Computed values

Calculations on Ga$_{4}$TeSe$_{2}$S (No. 10) with rev-vdW-DF2 yield a hole effective mass m$_{h}$* harmonically averaged over directions of 0.218 mₑ. With LDA, we obtain for ZrAg$_{3}$KSe$_{4}$ (No. 215) a hole effective mass m$_{h}$* harmonically averaged over directions of 0.588 mₑ, an elastic stiffness constant C$_{11}$ of 61.14 GPa, an elastic stiffness constant C$_{12}$ of 30.15 GPa and an elastic stiffness constant C$_{44}$ of -0.91 GPa. Calculations on r-BN (under 4.5 GPa) with r2SCAN (remark: doubtful) yield a hole effective mass m$_{h}$* harmonically averaged over directions of 0.904 mₑ. With GLLB-SC, we obtain for Zn4S2SeTe (P-4m2) (remark: doubtful) a hole effective mass m$_{h}$* harmonically averaged over directions of 0.489 mₑ. With r2SCAN, we obtain for IrNaS$_{2}$ (No. 166) a hole effective mass m$_{h}$* harmonically averaged over directions of 0.946 mₑ. With PBEsol, we obtain for PbTlKI$_{4}$ (No. 8) (remark: doubtful) a hole effective mass m$_{h}$* harmonically averaged over directions of 0.613 mₑ. With TASK, we obtain for KAg2AsCl6 (R3) (on the lattice of KAg2SbCl6) (remark: doubtful) a hole effective mass m$_{h}$* harmonically averaged over directions of 2.691 mₑ. Calculations on TeAsBr (C2/m) (on the lattice of TeAsI) with LDA (remark: doubtful) yield a hole effective mass m$_{h}$* harmonically averaged over directions of 0.922 mₑ.